First-principles data

BaIn<sub>2</sub>O<sub>4</sub> (R-3m, No. 166) by LDA => unit cell volume (hexagonal axes, 21 atoms) 353.4 Å³
Ce4Mn4SiGe3 (I4mm) by r2SCAN => volume of the conventional unit cell 457.4 Å³, number of formula units Z 2, volume per atom 19.06 Å³
Mg2ZnCdS4 (Cm) by PBEsol => unit-cell volume (32 atoms) 710.5 Å³
PtHg<sub>4</sub> (Im-3m, No. 229) by PBE => cell volume 257.8 Å³, number of formula units Z 2
MgReO<sub>3</sub> (R-3, No. 148) by r2SCAN => unit cell volume (hexagonal axes, 30 atoms) 311.4 Å³, volume per atom 10.38 Å³
BaCrO<sub>4</sub> (I4<sub>1</sub>/a, No. 88) by PBEsol => volume of the unit cell (24 atoms) 370.1 Å³
hexagonal WC (P-6m2, No. 187) by PET-MAD-S 1.6 (machine-learned potential) => cell volume V (2 atoms) 21.07 Å³
C<sub>17</sub>H<sub>10</sub>BrNO<sub>3</sub> (P-1, No. 2) by r²SCAN+rVV10 => unit cell volume 650.2 Å³, number of formula units Z 2, volume per atom 10.16 Å³
Ba<sub>4</sub>Y<sub>3</sub>AgAl<sub>4</sub>O<sub>15</sub> (P6<sub>3</sub>mc, No. 186) by r2SCAN => cell volume (Z = 2) 745.7 Å³
YAB (YAl<sub>3</sub>(BO<sub>3</sub>)<sub>4</sub>) by PBE0 => volume of the unit cell (hexagonal axes, Z = 3) 538.2 Å³
NbTiSi<sub>4</sub> (Amm2, No. 38) by PET-OMat-S (machine-learned potential) => volume of the unit cell (12 atoms) 176.7 Å³
CaS<sub>2</sub> (C2/c, No. 15) by PET-OMat-S (machine-learned potential) => unit cell volume 273.2 Å³, number of formula units Z 4
InGaAlAs3 (P3m1) by PBEsol => unit cell volume (Z = 1) 147.3 Å³
SrFe4B4 (P42/n) by r2SCAN => cell volume 198.9 Å³, number of formula units Z 2
InGaSe<sub>2</sub> (P-3m1, No. 164) by PBE+D3(BJ) => cell volume 215.5 Å³, number of formula units Z 2, volume per atom 26.93 Å³
BaSrTe<sub>2</sub>O<sub>6</sub> (Pm, No. 6) by LDA => volume of the unit cell 165.6 Å³, number of formula units Z 1
LaY<sub>5</sub>IrSe<sub>2</sub> (Amm2, No. 38) by MACE-MPA-0 (machine-learned potential) => cell volume (18 atoms) 460.6 Å³
A15 Nb<sub>3</sub>Al (Pm-3n, No. 223) by r²SCAN-L => unit-cell volume 139.4 Å³, number of atoms in the cell 8
InAlBSb<sub>3</sub> (Cm, No. 8) by PET-OMat-S (machine-learned potential) => volume of the conventional unit cell 336.7 Å³, number of atoms in the cell 12
Bi<sub>2</sub>Sb<sub>2</sub>Se<sub>3</sub> (R-3m, No. 166) by r²SCAN+D4 => unit cell volume (hexagonal axes, Z = 3) 632.3 Å³
LiNbO3-type ZnTiO<sub>3</sub> by HSEsol => unit cell volume (hexagonal axes, Z = 6) 298.8 Å³, volume per atom 9.960 Å³
Cu<sub>2</sub>NiMnO<sub>4</sub> (C2/c, No. 15) by r2SCAN => cell volume 338.9 Å³, number of formula units Z 4
La<sub>2</sub>SiO<sub>5</sub> (C2/c, No. 15) by r2SCAN => unit-cell volume (96 atoms) 1562 Å³
LaAu<sub>2</sub>SbAs (P4/nmm, No. 129) by r²SCAN+SOC => conventional cell volume (10 atoms) 234.5 Å³
RbPaWO6 (Imma) by r2SCAN => cell volume 634.7 Å³, number of formula units Z 4
PbS (C2/c, No. 15) by r²SCAN+rVV10 => volume of the unit cell 2132 Å³, number of formula units Z 40
Li<sub>8</sub>SnSi (R-3m, No. 166) by r2SCAN => unit cell volume (hexagonal axes) 498.0 Å³, number of formula units Z 3, volume per atom 16.60 Å³
zinc-blende MgSe (F-43m) by SOGGA => volume of the conventional unit cell (8 atoms) 208.0 Å³
SnNb<sub>2</sub>O<sub>5</sub> (P1, No. 1) by r²SCAN+rVV10 => conventional cell volume 1118 Å³, number of atoms in the cell 80
Zr<sub>4</sub>AlGe<sub>7</sub> (I-4m2, No. 119) by r2SCAN => cell volume 435.4 Å³, number of atoms in the cell 24
ordered Ge<sub>0.25</sub>Si<sub>0.75</sub>O<sub>2</sub> (C2/m, No. 12) by rigid-ion Morse (force field) => conventional cell volume 206.6 Å³, number of atoms in the cell 24, volume per atom 8.610 Å³
VOF<sub>2</sub> (Cc, No. 9) by r²SCAN+U => unit cell volume 201.3 Å³, number of atoms in the cell 16